First-principles data

PET-OMat-S+D3(BJ) (machine-learned potential) gives AuGaS2 (Ibam, orthorhombic) a cell volume (16 atoms) of 339.6 Å³ and a volume per atom of 21.23 Å³. r²SCAN predicts that TiWB4 (Immm, orthorhombic) has a cell volume (12 atoms) of 102.6 Å³.